Calculated properties

With r²SCAN with HSE06 band edges, we obtain for a Cu₂Sb contact to GaN (10-10) (remark: this method failed its lab check) a ΦBn of 1.02 eV and a ΦBp of 2.13 eV.
Calculations on NbFeSb (110) [F-43m] with a MoGe₂ (101) [Pnma] overlayer with r²SCAN+rVV10 with HSE06 band edges (remark: this method failed a lab check: a barrier's change between two metals on one substrate) yield a ΦBn of 0.43 eV and a ΦBp of 0.83 eV.